We ran LDA on Sr3InO (Pm-3m) and found that its bulk modulus is 49 GPa.

We ran r2SCAN on CaS3O10 (P2_1/c) and found that its bulk modulus is 31 GPa.

When Cd2Ca6As2S5 (R-3m) is calculated with r2SCAN, the bulk modulus is 58 GPa.

When SrSb2HfO6 (R3) is calculated with PBEsol, the bulk modulus is 27 GPa.

When BaNb7O9 (P4/mmm) is calculated with r2SCAN, the bulk modulus is 216 GPa.

We ran PET-MAD-S 1.6+D3(BJ) (machine-learned potential) on C6H9N3Te2 (P21) and found that its bulk modulus is 12 GPa.

When V2Pd6Pt (C2/m) is calculated with r2SCAN, the bulk modulus is 187 GPa.

When Ba3OS2 (P-3m1) (ordered P3m1 structure with 17% unlike-atom pairs) is calculated with PBEsol, the bulk modulus is 53 GPa.

When Nb2MnMg2O8 (C2/c) is calculated with r2SCAN+U, the bulk modulus is 143 GPa.

When FeRe (P4/nmm) is calculated with r2SCAN, the bulk modulus is 249 GPa.

We ran rev-vdW-DF2 on Ge2SnTe2S2 (Cm) and found that its bulk modulus is 33 GPa.

When Mn5Ti6Si (Pmmn) is calculated with r2SCAN, the bulk modulus is 123 GPa.